formula & space group & method & remark & total magnetic moment [μB per formula unit] \\
\hline
CoPdCl6 & R-3 & r2SCAN+U & - & 0.00 \\
InSnCrCl6 & P3 & vdW-DF-cx & another spin order may be lower & 3.00 \\
tetragonal Mg2TiO4 & - & r2SCAN meta-GGA & - & 0.00 \\
K3NaVBr6 & R-3m & r2SCAN+U & - & 0.00 \\
Rb13Fe4O17 & P1 & r2SCAN+U & the magnetic order is undecided & 11.00 \\
Li2RhSb & F-43m & r2SCAN+rVV10 & - & 0.00 \\
YPtAs & P6_3/mmc & r2SCAN+rVV10 & - & 0.00 \\
SrNiSn2 & Cmcm & r2SCAN+rVV10 & - & 0.00 \\
Na2B4O7 & I41cd & r2SCAN meta-GGA & - & 0.00 \\
Sc2O2S & P-3m1 & r2SCAN+rVV10 & - & 0.00 \\
BaRuO4 & I4_1/a & r2SCAN meta-GGA & - & 0.00 \\
La3Mn2Sb3O14 & R-3m & r2SCAN+U & the magnetic order is undecided & 0.00 \\
RuGe2 & Cmce & r2SCAN meta-GGA & - & 0.00 \\
ScNiRhPd & Pmmm & r2SCAN meta-GGA & - & 1.07 \\
Ba3InN & C2/m & r2SCAN meta-GGA & - & 0.00 \\
Gd6InSn & Fm-3m & DFT (PBE) & - & 45.83 \\
CuSnNbS5 & P2_1/m & r2SCAN+rVV10 & - & 0.00 \\
B2CN2 & R3m & r2SCAN meta-GGA & - & 0.00 \\
CoPd5Ge3 & P-62m & r2SCAN meta-GGA & - & 1.32 \\
α-P4S4 & - & r2SCAN+D4 & - & 0.00 \\
Ba2Sr3Cr5O15 & P4mm & r2SCAN meta-GGA & another spin order may be lower & 3.20 \\
La16CoTe15 & Im-3m & r2SCAN+rVV10 & - & 0.00 \\
ScCrTaO7 & C2 & r2SCAN+rVV10 & - & 0.00 \\
MnCoSeTe & P3m1 & DFT (PBE) & doubtful; another spin order may be lower & 2.95 \\